| Crystal | Symmetry | Method | Remark | Result |
|---|---|---|---|---|
| Ag3PaTe4 | P-43m | r2SCAN+rVV10 | - | net moment 0.00 μB/formula unit |
| Am₆MnGe₂S₁₄ | P3, No. 143 | r2SCAN meta-GGA | - | magnetic moment 41.00 μB per formula unit |
| NiIrO₄ | P2/c, No. 13 | DFT (PBEsol) | - | total spin moment per formula unit 0.34 μB |
| RuNdBa₂O₆ | C2/m, No. 12 | r2SCAN meta-GGA | 4f moments left out | magnetic moment 0.00 μB per formula unit |